{"formula": "BeB2O4", "sg": "Cc", "case": "ion: Cu, by: interstitial, directions: 1", "xc": "r2SCAN (on a learned potential's structures, which DFT didn't relax again where its forces were small, with any size correction from that potential's own relaxations)", "interstitial Cu migration barrier along the lowest-energy path [eV]": 3.86}